DFT results

When AgInSe2 in R-3m, No. 166 is calculated with DFT-r2SCAN, the unit cell dimension a is 3.963 Å, the lattice parameter c is 19.90 Å, the crystallographic density Dx is 7.005 g/cc and the average nearest-neighbour interatomic distance is 2.805 Å. As measured, it has a = 3.947, c = 19.884 Å (α-NaFeO2 type, 300 K, high-pressure phase, metastable at 1 bar). As measured, AgInSe2 (chalcopyrite, I-42d) has a density of 5.81 g/cm³ (X-ray).
We ran DFT-HSE06 on Na2SO3 in P-3, No. 147 and found that its unit cell dimension a is 5.473 Å and its lattice parameter c is 6.148 Å. Experimentally, Na2SO3 (P-3) has a = 5.459, c = 6.165 Å.